Formula  Space group  Method  Remark  Total magnetic moment [μB/formula unit]
Li3AgTe2  Cmcm  DFT (r2SCAN)  -  0.00
KCrOsO6  P312  DFT (LDA)  not the ground state  2.31
Ti2Fe  I4/mcm  DFT (r2SCAN)  -  0.69
Fe5MnNi2  I4/mmm  DFT (r2SCAN)  another spin order may be lower  19.06
half-Heusler GaPtTa  -  DFT-PBEsol  -  0.00
CeN2V  Pmmn  DFT (r2SCAN)  the magnetic order is undecided  0.00
Al5AuCo2MnPt  Pm  TPSS  another spin order may be lower  1.24
Ho4Tl5  P63/mcm  DFT (r2SCAN)  4f moments left out  0.00
B16Cu15HOSe31  P1  r²SCANh  -  0.00
CoFe2Ni2  R-3m  r²SCAN+rVV10  another spin order may be lower  8.80
BiCu  Pmma  DFT (r2SCAN)  -  0.00
CeCuSn  P63/mmc  DFT-PBE  -  0.95